DFT results

Formula  Space group  Method  Result
Ti₅Si₄  P4₁2₁2  DFT-r2SCAN  conventional cell volume (Z = 4) 543.2 Å³; volume per atom 15.09 Å³
MgZnSi₂O₆  R3  DFT (LDA)  conventional cell volume (hexagonal axes) 261.2 Å³; number of atoms in the cell 30
Sr₂P₂O₂Se₃  C2/m  DFT-PBEsol  conventional cell volume 374.9 Å³; number of formula units Z 2
Gd₂AgSiP  Cmc2₁  PBE+U  conventional cell volume (Z = 4) 461.6 Å³; volume per atom 23.08 Å³
InGa₂Al₂Sb₅  Cm  SevenNet-l3i5 (machine-learned potential)  conventional cell volume (20 atoms) 623.5 Å³
Li₆MgAl₂  Pnnm  DFT-r2SCAN  conventional cell volume 310.5 Å³; number of atoms in the cell 18
MgS  P4₂/mnm  DFT-PBEsol  conventional cell volume 188.3 Å³; number of formula units Z 4; volume per atom 23.53 Å³
CdHgSeTe  P3m1  PET-MAD-S 1.6 (machine-learned potential)  conventional cell volume 129.7 Å³; number of formula units Z 1
Rb₂AuInBr₆  Fm3̄m  PET-OMAD-S (machine-learned potential)  conventional cell volume (Z = 4) 1277 Å³
Pt5InPb  P4/mmm  DFT-PBE  conventional cell volume (Z = 1) 130.2 Å³; volume per atom 18.60 Å³
Hg4TeSO8  P2  MACE-MPA-0+D3(BJ) (machine-learned potential)  conventional cell volume (14 atoms) 263.0 Å³
Mg4Ni3O5(OH)2F2  P3m1  r2SCAN+U  conventional cell volume 343.8 Å³; number of atoms in the cell 36
cyanospinel K₂Zn(CN)₄  -  rVV10  conventional cell volume 1925 Å³; number of formula units Z 8; volume per atom 21.87 Å³
Hf2TiNiSi4  Pm  DFT-r2SCAN  conventional cell volume 125.0 Å³; number of atoms in the cell 8
LaCN₂F  P2₁/m  optPBE-vdW  conventional cell volume 137.0 Å³; number of formula units Z 2
Au₆InAl  P4/mmm  SG4  conventional cell volume (8 atoms) 137.0 Å³
PbZnSSe  P3m1  PET-OMat-S (machine-learned potential)  conventional cell volume 349.2 Å³; number of atoms in the cell 12
Li₂Al₂Se₃Te  C2  DFT-PBE  conventional cell volume (16 atoms) 406.6 Å³
C₁₂H₁₆N₂O₄S₂  P2₁  r2SCAN+rVV10  conventional cell volume (Z = 2) 688.3 Å³
Al₂CO  I4̄2d  DFT-r2SCAN  conventional cell volume (Z = 4) 178.3 Å³
KNa₂Hg₃SbP  R3m  BEEF-vdW  conventional cell volume (hexagonal axes) 774.2 Å³; number of atoms in the cell 24; volume per atom 32.26 Å³
NaIn₃  Pnma  DFT-r2SCAN  conventional cell volume 427.0 Å³; number of formula units Z 4
YbIrIn₅  P4/mmm  DFT-PBEsol  conventional cell volume 156.1 Å³; number of atoms in the cell 7
Ta  Im3̄m  DFT-PBE  conventional cell volume 36.55 Å³; number of atoms in the cell 2